compound, space group, experiment, functional, result
tetragonal BaSrRuO4, No. 107, -, r²SCAN, energy above hull (E_hull) 19 meV per atom; cohesive energy 5.38 eV/atom; density of states at the Fermi level 0.25 per eV per atom; bare electronic specific heat coefficient γ 4.13 mJ/(mol K²); density 6.37 g/cc
SrLaIn4, F-43m, -, r²SCAN, energy above hull (E_hull) 91 meV per atom; cohesive energy 3.11 eV/atom; density of states at the Fermi level 0.58 per eV per atom; bare electronic specific heat coefficient γ 8.22 mJ/(mol K²); density 6.79 g/cc
tetragonal Pd4PtCu4, No. 139, -, r²SCAN, energy above hull (E_hull) 32 meV per atom; cohesive energy 4.28 eV/atom; density of states at the Fermi level 0.55 per eV per atom; bare electronic specific heat coefficient γ 11.70 mJ/(mol K²); density 11.89 g/cc; DFT+SOC formation energy -0.091 eV/atom
orthorhombic Ti5Ir6Zn, No. 71, -, r²SCAN, energy above hull (E_hull) 24 meV per atom; cohesive energy 6.52 eV/atom; density of states at the Fermi level 0.72 per eV per atom; bare electronic specific heat coefficient γ 20.3 mJ/(mol K²); density 13.79 g/cc; DFT+SOC formation energy -0.870 eV/atom
TlCu4F7, Immm, -, r²SCAN, energy above hull (E_hull) 99 meV per atom; cohesive energy 3.60 eV/atom; density of states at the Fermi level 0.39 per eV per atom; bare electronic specific heat coefficient γ 11.0 mJ/(mol K²); density 6.13 g/cc; DFT+SOC formation energy -1.596 eV/atom
orthorhombic Y2Sn, No. 62, -, r²SCAN, energy above hull (E_hull) 70 meV per atom; cohesive energy 4.53 eV/atom; density of states at the Fermi level 0.48 per eV per atom; bare electronic specific heat coefficient γ 3.39 mJ/(mol K²); density 5.80 g/cc; DFT+SOC formation energy -0.702 eV/atom
monoclinic BaPd2Sn2, No. 11, -, r²SCAN, energy above hull (E_hull) 0.0 meV per atom; cohesive energy 4.10 eV/atom; density of states at the Fermi level 0.49 per eV per atom; bare electronic specific heat coefficient γ 5.80 mJ/(mol K²); density 7.96 g/cc; DFT+SOC formation energy -0.748 eV/atom
tetragonal La2Pd4P3, No. 119, -, r²SCAN, energy above hull (E_hull) 0.0 meV per atom; cohesive energy 5.01 eV/atom; density of states at the Fermi level 0.23 per eV per atom; bare electronic specific heat coefficient γ 4.86 mJ/(mol K²); density 7.77 g/cc
tetragonal MoZnAl2, No. 119, -, r²SCAN, energy above hull (E_hull) 0.0 meV per atom; cohesive energy 3.87 eV/atom; density of states at the Fermi level 0.06 per eV per atom; bare electronic specific heat coefficient γ 0.52 mJ/(mol K²); density 6.17 g/cc
orthorhombic TaFe2B, No. 63, -, r²SCAN, energy above hull (E_hull) 89 meV per atom; cohesive energy 6.23 eV/atom; density of states at the Fermi level 0.55 per eV per atom; bare electronic specific heat coefficient γ 5.16 mJ/(mol K²); density 11.39 g/cc; DFT+SOC formation energy -0.360 eV/atom
cubic CeFe4Sb12, No. 204, Sommerfeld coefficient = 63.8 mJ/(mol K²) (filled skutterudite), r²SCAN, energy above hull (E_hull) 47 meV per atom; cohesive energy 3.25 eV/atom; density of states at the Fermi level 0.22 per eV per atom; bare electronic specific heat coefficient γ 8.8 mJ/(mol K²); density 7.95 g/cc; DFT+SOC formation energy -0.119 eV/atom
tetragonal Sc2MgPd4Ga, No. 123, -, r²SCAN, energy above hull (E_hull) 15 meV per atom; cohesive energy 4.48 eV/atom; density of states at the Fermi level 0.51 per eV per atom; bare electronic specific heat coefficient γ 9.60 mJ/(mol K²); density 7.73 g/cc
tetragonal SrPt2Al2, No. 139, -, r²SCAN, energy above hull (E_hull) 0.0 meV per atom; cohesive energy 5.14 eV/atom; density of states at the Fermi level 0.41 per eV per atom; bare electronic specific heat coefficient γ 4.85 mJ/(mol K²); density 8.91 g/cc; DFT+SOC formation energy -1.050 eV/atom
tetragonal BaHfIr, No. 129, -, r²SCAN, energy above hull (E_hull) 99 meV per atom; cohesive energy 5.78 eV/atom; density of states at the Fermi level 0.76 per eV per atom; bare electronic specific heat coefficient γ 5.37 mJ/(mol K²); density 8.67 g/cc; DFT+SOC formation energy -0.597 eV/atom
MoRhPt2, I-4m2, -, r²SCAN, energy above hull (E_hull) 40 meV per atom; cohesive energy 5.88 eV/atom; density of states at the Fermi level 0.92 per eV per atom; bare electronic specific heat coefficient γ 8.64 mJ/(mol K²); density 16.52 g/cc; DFT+SOC formation energy -0.271 eV/atom
tetragonal ScMg4In5, No. 123, -, r²SCAN, energy above hull (E_hull) 47 meV per atom; cohesive energy 2.50 eV/atom; density of states at the Fermi level 0.39 per eV per atom; bare electronic specific heat coefficient γ 9.1 mJ/(mol K²); density 5.27 g/cc
Ba3TiTa2O9, P-1, -, r²SCAN+U, energy above hull (E_hull) 3 meV per atom; density of states at the Fermi level 0.04 per eV per atom; bare electronic specific heat coefficient γ 1.2 mJ/(mol K²); density 7.74 g/cc; DFT+SOC formation energy -3.349 eV/atom
triclinic Sb3SeS3, No. 2, -, r²SCAN+rVV10, energy above hull (E_hull) 97 meV per atom; cohesive energy 3.10 eV/atom; density of states at the Fermi level 0.16 per eV per atom; bare electronic specific heat coefficient γ 2.59 mJ/(mol K²); density 4.64 g/cc; DFT+SOC formation energy -0.192 eV/atom
tetragonal BaCa2Bi2O7, No. 139, -, r²SCAN, energy above hull (E_hull) 102 meV per atom; cohesive energy 4.67 eV/atom; density of states at the Fermi level 0.15 per eV per atom; bare electronic specific heat coefficient γ 4.3 mJ/(mol K²); density 6.48 g/cc; DFT+SOC formation energy -2.036 eV/atom
orthorhombic MgNiSn, No. 62, -, r²SCAN, energy above hull (E_hull) 0.0 meV per atom; cohesive energy 3.48 eV/atom; density of states at the Fermi level 0.40 per eV per atom; bare electronic specific heat coefficient γ 2.79 mJ/(mol K²); density 6.05 g/cc; DFT+SOC formation energy -0.275 eV/atom
tetragonal MnRh2Ir, No. 123, -, r²SCAN, energy above hull (E_hull) 20 meV per atom; cohesive energy 5.53 eV/atom; density of states at the Fermi level 0.95 per eV per atom; bare electronic specific heat coefficient γ 8.96 mJ/(mol K²); density 13.69 g/cc; DFT+SOC formation energy -0.229 eV/atom
orthorhombic La4RuSn8, No. 25, -, r²SCAN, energy above hull (E_hull) 54 meV per atom; cohesive energy 4.36 eV/atom; density of states at the Fermi level 0.64 per eV per atom; bare electronic specific heat coefficient γ 19.6 mJ/(mol K²); density 7.20 g/cc; DFT+SOC formation energy -0.660 eV/atom
cubic Na2CdPb, No. 216, -, r²SCAN, energy above hull (E_hull) 7 meV per atom; cohesive energy 1.74 eV/atom; density of states at the Fermi level 0.10 per eV per atom; bare electronic specific heat coefficient γ 0.92 mJ/(mol K²); density 6.07 g/cc; DFT+SOC formation energy -0.248 eV/atom
tetragonal TaRh2Zn, No. 139, -, r²SCAN, energy above hull (E_hull) 48 meV per atom; cohesive energy 5.68 eV/atom; density of states at the Fermi level 0.68 per eV per atom; bare electronic specific heat coefficient γ 6.44 mJ/(mol K²); density 12.87 g/cc; DFT+SOC formation energy -0.610 eV/atom
Ba2GaTeSe5, Cmc21, -, r²SCAN+rVV10, energy above hull (E_hull) 73 meV per atom; cohesive energy 3.87 eV/atom; density of states at the Fermi level 0.06 per eV per atom; bare electronic specific heat coefficient γ 1.35 mJ/(mol K²); density 5.42 g/cc; DFT+SOC formation energy -1.256 eV/atom
Ta6Mo5Pt, Immm, -, r²SCAN, energy above hull (E_hull) 0.0 meV per atom; cohesive energy 7.11 eV/atom; density of states at the Fermi level 0.45 per eV per atom; bare electronic specific heat coefficient γ 12.7 mJ/(mol K²); density 14.68 g/cc; DFT+SOC formation energy -0.322 eV/atom
tetragonal MgPd2Cu, No. 139, -, r²SCAN, energy above hull (E_hull) 0.0 meV per atom; cohesive energy 3.93 eV/atom; density of states at the Fermi level 0.22 per eV per atom; bare electronic specific heat coefficient γ 2.08 mJ/(mol K²); density 8.80 g/cc
tetragonal YCoRh2B, No. 123, -, r²SCAN, energy above hull (E_hull) 44 meV per atom; cohesive energy 5.81 eV/atom; density of states at the Fermi level 0.31 per eV per atom; bare electronic specific heat coefficient γ 3.70 mJ/(mol K²); density 8.68 g/cc
Sr2NiIr2, Immm, -, r²SCAN, energy above hull (E_hull) 30 meV per atom; cohesive energy 4.76 eV/atom; density of states at the Fermi level 0.43 per eV per atom; bare electronic specific heat coefficient γ 5.10 mJ/(mol K²); density 9.41 g/cc; DFT+SOC formation energy -0.251 eV/atom
cubic Ho3Ni6Al2, No. 229, -, r²SCAN, energy above hull (E_hull) 0.0 meV per atom; density of states at the Fermi level 0.53 per eV per atom; bare electronic specific heat coefficient γ 13.8 mJ/(mol K²); density 8.71 g/cc
Sc5Ge2Se2, Cmce, -, r²SCAN, energy above hull (E_hull) 75 meV per atom; cohesive energy 4.94 eV/atom; density of states at the Fermi level 0.59 per eV per atom; bare electronic specific heat coefficient γ 12.42 mJ/(mol K²); density 4.93 g/cc
monoclinic La3YMg2, No. 10, -, r²SCAN, energy above hull (E_hull) 30 meV per atom; cohesive energy 3.28 eV/atom; density of states at the Fermi level 1.08 per eV per atom; bare electronic specific heat coefficient γ 15.24 mJ/(mol K²); density 4.61 g/cc